Simulation summary

Nb0.5Mo0.5 (#229), chemically disordered alloy by DFT (r2SCAN) → mixing energy -87.1 meV/atom, interaction parameter -0.348 eV per shared site, density 9.39 g/cm³, volume above Vegard's law -0.6 %
BaCaPt2As2 (P-3m1) by DFT (r2SCAN) → energy of formation -1.13 eV per atom
HgC4N2H4Cl2 (C2/m), electrons by r2SCAN+SOC → highest power factor over relaxation time (300 K) 5.1 ×10¹⁰ W/(m K² s), highest power factor over relaxation time (600 K) 9.9 ×10¹⁰ W/(m K² s), highest power factor over relaxation time (900 K) 11 ×10¹⁰ W/(m K² s)
CaP2O6 (P21/c) by r2SCAN shifted to the HSE06 gap → refractive index at long wavelengths 1.60, electronic permittivity 2.54, refractive index at 589 nm 1.61, birefringence at long wavelengths 0.008, birefringence at 589 nm 0.008, Abbe number 82 [experiment: refractive index 1.587 (β, at 589 nm, middle principal value)]
monoclinic LaScTcO6 (#5) by DFT (r2SCAN) → energy above hull 68 meV/atom, cohesive energy 6.26 eV/atom, density 5.21 g/cm³
monoclinic BaCdSn2Se4 (#12) by DFT (r2SCAN) → mean distance from the Ba site to its 6 nearest neighbours 3.275 Å
orthorhombic B (#58) by strained cells' levels (r2SCAN, without spin-orbit coupling) → holes' deformation potential 3.1 eV
Ga3AlNSb3 (R3m) by SevenNet-l3i5 (machine-learned potential) → energy of formation 0.02 eV per atom
tetragonal ScPt6Ag (#123) by DFT (LDA) → density of states within about 0.2 eV of the Fermi level 0.954 states/eV per atom
marcasite-type OsTe2 by DFT (r2SCAN) → bulk modulus 130 GPa
Li2AuPS4 (I-4) by DFT (r2SCAN) → energy above hull 85 meV/atom, cohesive energy 3.44 eV/atom, density 3.83 g/cm³, formation energy with spin-orbit coupling -0.713 eV/atom
tetragonal ordered YIn0.5Al0.5 (#123) by DFT (r2SCAN) → reflectance (450 nm) 61 %, reflectance (550 nm) 61 %, reflectance (633 nm) 62 %, reflectance (650 nm) 62 %